Calculated properties

SrCaBN2Cl in Pnma
functional: r²SCAN+U ΔSCF, scaled to measurement
estimated energy of Ce³⁺'s lowest 4f-5d absorption: 2.77 eV

Lu3Ga5O12 in Ia-3d
functional: r²SCAN+U ΔSCF, scaled to measurement
estimated energy of Ce³⁺'s lowest 4f-5d absorption: 3.07 eV

MgCaBa<sub>3</sub>Si<sub>2</sub>N<sub>6</sub> in Cc
functional: r²SCAN+U ΔSCF, scaled to measurement
estimated energy of Ce³⁺'s lowest 4f-5d absorption: 1.60 eV

Ba2LuSi2O6F3 in P4/mmm
functional: r²SCAN+U ΔSCF, scaled to measurement
estimated energy of Ce³⁺'s lowest 4f-5d absorption: 3.39 eV